We ran vdW-DF on AgCu3Sr4 in Pmm2 (-1% uniaxial strain along [100]) and found that its electronic density of states near the Fermi level (within about 0.2 eV) is 0.548 states/eV per atom.

We ran HSEsol on a sheet of Se2Ta (two layers, parallel, Se over Ta) and found that its electronic density of states near the Fermi level (within about 0.2 eV) is 0.473 states/eV per atom.

We ran r2SCAN+SOC on the (010) surface of Ta2W4Mo in Cm (9.0 Å film) and found that its work function φ is 4.73 eV.

When B3Li6O9Y in P2_1/c is calculated with r2SCAN, the main component V_zz of the EFG tensor at Y is 4.59 ×10²¹ V/m² and the asymmetry parameter η of the Y EFG tensor is 0.37.

When Fe2MgO6Sn in R3 is calculated with r2SCAN+U shifted to the HSE06 gap, the direct-transition absorption onset at α = 1 × 10⁴ cm⁻¹ is 3.92 eV, the calculated E_onset − E_g is 0.16 eV, the direct-transition absorption onset at α = 10 × 10⁴ cm⁻¹ is 4.03 eV, the direct optical absorption coefficient α at λ = 589 nm is 0.00 per μm and the photovoltaic efficiency limit of a 0.5 μm film from direct optical transitions is 0.1 %.

When AgC2GaNb4 in P-6m2 is calculated with r2SCAN, the niobium 4d occupation number per atom is 4.1, the occupied Nb 4d band centre relative to E_F is -3.13 eV, the silver 4d occupation number per atom is 9.7, the occupied Ag 4d band centre relative to E_F is -4.88 eV, the gallium 4s occupation number per atom is 1.1 and the occupied Ga 4s band centre relative to E_F is -6.49 eV.

We ran r2SCAN on MgPtRh2 in Imma and found that its unscreened Drude ħω_p is 6.40 eV, its smallest eigenvalue of the unscreened plasma frequency tensor is 5.53 eV, its lowest-energy plasmon is 21.09 eV, its plasmonic figure of merit −ε′/ε″ at 633 nm is 1.1, its solar absorptance at zero transmittance is 23 % and its visible transmittance T_vis at a film thickness of 10 nm is 24 %.

When CaPPd in P6_3/mmc is calculated with PBEsol, the cell volume per atom is 19.4 Å³/atom.

As measured, I (Cmce) has a band gap of 1.25 eV (bulk crystalline iodine). We ran BLYP on orthorhombic I in Cmce (remark: it relaxed far from the starting structure) and found that its calculated min. direct gap is 1.06 eV.

We ran r2SCAN+rVV10 on GaHgSbTe in R3m and found that its first moment of the normalized phonon density of states is 114 cm^-1, its equivalent Debye temperature for the first phonon frequency moment is 219 K, its largest phonon DOS gap is 21 cm^-1, its zero-point energy (ZPE) is 21.2 meV atom⁻¹ and its specific heat at constant volume at 298 K is 0.186 kJ/(kg K).

When Mn3O4 in I4_1/a is calculated with r2SCAN+U, the effective mass of electrons is 3.10 m₀.

We ran r2SCAN on Ir3LaNi2 in P6/mmm and found that its cell volume per atom is 16.2 Å³/atom.

When Au4CuMg2 in I4/mmm is calculated with r2SCAN, the mean Bader charge on magnesium atoms is 1.62 e, the mean Bader charge on copper atoms is 0.04 e and the mean Bader charge on gold atoms is -0.82 e.

We ran r2SCAN on HfIrZn2 in Fm-3m and found that its cell volume per atom is 14.9 Å³/atom.

We ran r2SCAN with HSE06 band edges on interstitial H in CdCu2SSe3Si in Cm (in the growth that favours it most) and found that its ΔE_f(q = +1) with the Fermi energy at the VBM is 0.99 eV and its ΔE_f(q = -1) with the Fermi energy at the VBM is 2.88 eV.

We ran r2SCAN+rVV10 on IrMnTe4 in P2/m and found that its D_calc is 8.26 g/cm^3.